DFT results

* ordered Mg$_{0.5}$Hg$_{0.5}$O (#166), substitutional Fe impurity at the Mg site (Fe$_{Mg}$): r²SCAN with HSE06 band edges charge-state transition level (+2/+1) under the CBM 2.70 eV, charge-state transition level (+1/0) referenced to the VBM 2.63 eV